DFT results

SCAN gives rock-salt VC (Fm-3m) a volume of the unit cell (Z = 4) of 71.16 Å³ and a volume per atom of 8.895 Å³.

r2SCAN+rVV10 predicts that calcium silver tantalum sulfide (CaAgTaS4) (Cmcm) has a unit cell volume of 694.7 Å³ and a number of formula units Z of 4.

HSE gives Li2TeS3 (P21/c) a cell volume of 493.7 Å³ and a number of formula units Z of 4.

r²SCAN predicts that AgPdAs2O7 (C2) has a unit cell volume of 284.7 Å³ and a number of formula units Z of 2.